Computed values

1. Sr5Au2Ga in I4/mcm: r²SCAN nearest neighbours (Au–Au) 2.93 Å, nearest neighbours (Sr–Au) 3.27 Å, nearest neighbours (Sr–Ga) 3.53 Å